compound & space group & system & method & remark & result \\
\hline
δ-GeS$_{2}$ & - & Al atom occupying a Ge lattice site, at the chemical potential limit most favorable to the defect & r2SCAN+rVV10 with HSE06 band edges & further charges may be stable & formation energy with the Fermi level at midgap 0.41 eV \\
WInAl$_{2}$ & I4/mmm & - & PBEsol & - & minimum optical phonon frequency ω$_{min}$ at the Γ point (imaginary modes negative) 87.29 cm⁻¹ \\
Hg$_{2}$ZnS$_{3}$ & P3m1 & - & HSE06+SOC & - & undoped a-axis Seebeck coefficient at 600 K -516 uV/K; undoped a-axis Seebeck coefficient at 900 K -337 uV/K; thermopower S (undoped, c direction, 600 K) -765 uV/K; thermopower S (undoped, c direction, 900 K) -525 uV/K \\
Nb$_{2}$O$_{5}$ (100)–Re (0001) interface & - & - & r2SCAN+rVV10 & this method failed a lab check: a work of adhesion's change between two substrates & work of separation 1.47 J m-2; work of adhesion W$_{ad}$ (at most 2γ_metal) 1.47 J m-2; θ$_{c}$ 123 deg \\
TiCrAg & P4/nmm & - & r2SCAN+SOC & - & Ti orbital moment for magnetization along the c axis -0.005 μB; m$_{orb}$(Ti) for M ∥ a -0.004 μB \\
SrPt$_{5}$As$_{2}$ & Immm & - & r2SCAN & - & ρλ along the worst axis 20.1 ×10⁻¹⁶ Ω m² \\
WTe$_{2}$ (001) [Pmn2$_{1}$] on top of AlSb (110) [F$\bar{4}$3m] & - & - & r2SCAN+rVV10 & this method failed a lab check: work of separation & work of separation 0.215 J m-2 \\
NaMgCuH4 & P21/m & - & r2SCAN & - & cell volume per atom 10.8 A^3/atom \\